Rb2Ca2BiP (space group P4mm)
functional: r2SCAN+rVV10
calculated smallest direct band-gap energy E_g,dir: 1.55 eV
calculated band gap in the presence of spin-orbit coupling: 1.13 eV

Au2SnS3 (space group Cmc21)
functional: HSE06+SOC
intrinsic conductivity normalised by the relaxation time τ at 900 K: 4.5e-05 ×10¹⁸ per Ω m s

ruthenium tribromide (space group Pmmn), electrons as charge carriers
functional: r2SCAN+SOC
remark: The undoped crystal's own electrons and holes change the coefficient by 10 μV/K or more up to 10¹⁹ per cm³ at 300 K, up to 10²⁰ at 600 K and up to 10²¹ at 900 K, and the second set's often at heavier doping and lower temperature too. Those values hang on the gap, and on giving electrons and holes the same relaxation time. r2SCAN usually makes a gap too narrow. HSE06 gives these bands a gap of 1.11 eV
S (900 K, doping 1e+18 cm⁻³): -93 μV/K
S (900 K, doping 1e+19 cm⁻³): -94 μV/K
S (900 K, doping 1e+20 cm⁻³): -101 μV/K
S (900 K, doping 1e+21 cm⁻³): -111 μV/K

In5NP3As (space group Imm2), uniaxial strain ε = -1% along [100]
functional: HSE06 hybrid DFT
calculated band gap E_g: 0.48 eV

BaNb2V2O11 (space group R-3m)
functional: r2SCAN meta-GGA
remark: has imaginary modes; without LO-TO splitting
highest optical phonon frequency at Γ: 1021 cm-1

Ho3CrB7 (space group Cmcm)
functional: r2SCAN meta-GGA
ħω_p: 1.99 eV
RMS Fermi velocity: 3.26 ×10⁵ m/s
product of electrical resistivity ρ and carrier mean free path λ: 43.5 ×10⁻¹⁶ Ω m²
minimum plasma energy ħω_p: 0.79 eV
maximum Drude plasma frequency: 3.10 eV
resistivity scaling figure of merit ρλ for the best axis: 19.3 ×10⁻¹⁶ Ω m²

antiperovskite Sr3GeO(001) (space group Pnma), 7.1 Å thick
functional: DFT (PBEsol)
remark: doubtful: the cell's symmetry or starting geometry may have kept it from a lower structure
surface energy σ: 0.59 J/m2

Ac2H4Se (space group R-3m)
functional: r2SCAN meta-GGA
energy above hull (E_hull): 0.0 meV/atom
atomization energy per atom: 3.86 eV atom⁻¹
ρ: 7.31 g/cm³
E_form (SOC): -1.155 eV atom⁻¹

CoSi2(111)/monolayer antimonene contact
functional: r2SCAN+rVV10 with HSE06 band edges
remark: this method failed a lab check: a barrier's change between two contacts, against spectra
Schottky barrier Φ_n: 1.052 eV
Schottky barrier Φ_p: 0.418 eV

SrTiV2O8 (space group P-3), on the lattice of SrGeV2O8
functional: PBEsol+DMFT
calculated band gap E_g: 3.54 eV

β-tellurium(VI) oxide, at 300 kelvin
functional: r2SCAN meta-GGA
frequency below which phonons contribute 50% of κ_L: 107 cm-1
frequency below which phonons contribute 90% of κ_L: 179 cm-1

Zn4OTe3 (space group P-43m)
functional: HSE06 hybrid DFT
κ_L along the highest-κ_L direction (BTE, HSE06, 300 K): 3.03 W/mK